Simulation summary

SrGa2Te4 (I422)
functional: r2SCAN and r2SCAN+rVV10
highest polar LO phonon frequency: 221 1/cm

CuSc5S8 (F-43m)
functional: r²SCAN
centre of the most intense infrared absorption band: 238 1/cm
IIR of the strongest band: 4887 km/mol
total infrared absorption intensity: 8943 km/mol
highest polar LO phonon frequency: 406 1/cm